DFT-r2SCAN gives the (211) face of InPdTi₆ [Pm3̄, cubic] a surface energy γ of 1.9 J m-2. r²SCAN+rVV10 predicts that the (001) surface of MnF5 [P21] (ending in half a plane of F over F, Mn, half a plane of F and F) (remark: The electron affinity lies outside the usual range, so it may be wrong) has a surface energy γ of 0.1 J m-2. DFT-r2SCAN gives the (101̄0) face of epsilon-Ni₃N (Ni₂N termination above 2 Ni) a surface energy γ of 1.9 J m-2. DFT-r2SCAN gives the (010) surface of MgSiP2 [Pna21] (ending in P over MgSi) a surface energy γ of 0.8 J m-2. DFT-r2SCAN gives the (011̄) face of Ga₂Be₆Cd₂₇S₃₅ [P1, triclinic] a surface energy γ of 0.6 J m-2. DFT-r2SCAN predicts that the (010) face of double perovskite OsScCa₂O₆ has a surface energy γ of 1.6 J m-2. DFT-PBEsol gives the (112̄0) face of InHgCsCl₆ [P312, trigonal] (6.8 Å film) a surface energy γ of 0.1 J m-2. r²SCAN+rVV10 gives the (011̄2) face of Au₃Rb₃Sb₂ [R3̄m, rhombohedral] (half a layer of RbAu termination above Rb) a surface energy γ of 0.6 J m-2. PET-MAD-S 1.6 (machine-learned potential) predicts that the (001) face of scheelite-type VScO₄ [I4₁/a, tetragonal] (7.9 Å film) has a surface energy γ of 0.6 J m-2. DFT-r2SCAN gives the (100) face of Ga₂Ca₃Ge₄O₁₄ [C2, monoclinic] (O termination above Ca) a surface energy γ of 0.9 J m-2. DFT-r2SCAN gives the (101̄1) face of GaCo₃Ge₂ [P6/mmm, hexagonal] (half a layer of Co termination above Ge) a surface energy γ of 1.8 J m-2. DFT-r2SCAN predicts that the (011̄5) face of ZrIn₄Lu₁₅N₂₀ [R3m, rhombohedral] has a surface energy γ of 1.2 J m-2. DFT-r2SCAN predicts that the (110) surface of Ba2Cu2O5 [Pna21] (ending in O (out of BaO) over Cu, Ba, half a plane of O, Ba (out of BaO) and BaO) has a surface energy γ of 0.6 J m-2. DFT-r2SCAN predicts that the (010) face of WTa₂Dy₂CaN₆ [C222₁, orthorhombic] has a surface energy γ of 2.1 J m-2. r²SCAN+rVV10 predicts that the (116) face of In₂AgAsS₂ [I4̄m2, tetragonal] (In2AgAsS2 termination above In2AgAsS2) has a surface energy γ of 0.6 J m-2. DFT-r2SCAN gives the (201̄) face of SnBa₂F₈ [C2/m, monoclinic] (F termination above F and Ba) a surface energy γ of 0.3 J m-2.